Simulation summary

Ni$_{4}$VO$_{4}$(PO$_{4}$)F$_{2}$ [P2$_{1}$/c] was studied in r2SCAN+U, where its cell volume (Z = 4) equals 710.4 Å³.
Within r²SCAN, Rb2PbCl6 [P-3m1] is found to have a conventional cell volume of 271.7 Å³, a number of formula units Z of 1 and a volume per atom of 30.19 Å³.
Within r2SCAN+D3, BaTm$_{2}$CuO$_{5}$ [Pnma] is found to have a unit cell volume of 468.0 Å³, a number of atoms in the cell of 36 and a volume per atom of 13.00 Å³.
Ga4PAs3 [Pmm2] was studied in DFT-LDA, where its cell volume equals 172.4 Å³ and its number of formula units Z equals 1.
Within PET-OMat-S (machine-learned potential), NaScS$_{2}$ [R3m] is found to have a cell volume V (hexagonal axes) of 248.8 Å³ and a number of formula units Z of 3.
Within r²SCAN, ordered Ba$_{2.5}$Sr$_{0.5}$OS$_{2}$ [C2/m] is found to have a cell volume (24 atoms) of 667.9 Å³ and a volume per atom of 27.83 Å³.
Within r²SCAN, CoPt$_{2}$Sn$_{3}$ [P6$_{3}$/mmc] is found to have a cell volume (12 atoms) of 228.1 Å³ and a volume per atom of 19.01 Å³.
HoRh [Pm$\bar{3}$m] was studied in PBE+D3, where its cell volume (2 atoms) equals 38.18 Å³.
La$_{3}$Mg$_{3}$PtGe$_{2}$ [P$\bar{6}$2m] was studied in r²SCAN, where its conventional cell volume equals 219.5 Å³ and its number of formula units Z equals 1.
Y$_{3}$Ag$_{3}$ZrTe$_{8}$ [R$\bar{3}$m] was studied in r²SCAN, where its volume of the conventional unit cell (hexagonal axes) equals 1385 Å³ and its number of atoms in the cell equals 45.
Within SevenNet-0 (machine-learned potential), Zr$_{2}$O [P$\bar{3}$m1] is found to have a unit-cell volume (Z = 1) of 46.35 Å³.
Sc3AlSe4Te2 [C2] was studied in r²SCAN, where its cell volume V (20 atoms) equals 528.0 Å³ and its volume per atom equals 26.40 Å³.
Mn3Co4Ge [I4/mmm] was studied in r²SCAN, where its cell volume V equals 183.7 Å³ and its number of atoms in the cell equals 16.
Within r²SCAN, Cu2NiGe [Pmmn] is found to have a unit cell volume of 94.72 Å³, a number of formula units Z of 2 and a volume per atom of 11.84 Å³.
Within r²SCAN, Zn$_{2}$GeS$_{4}$ [I$\bar{4}$2m] is found to have a cell volume (14 atoms) of 297.2 Å³.
MoSeS [P$\bar{3}$m1] was studied in r2SCAN+D4, where its cell volume V (6 atoms) equals 116.7 Å³.